Simulation summary

Crystal; Space group; Method; Unit cell volume (hexagonal axes, 30 atoms) [Å³]
PbLaBiZrO₆; R3, No. 146; HSE; 480.8